[MACE-MPA-0 (machine-learned potential)] RbLi6BiO6 [R-3m]: unit cell volume (hexagonal axes) = 482.1 Å³, number of atoms in the cell = 42
[HSE06+D3] TaV3Se10 [Pm]: cell volume = 425.5 Å³, number of formula units Z = 1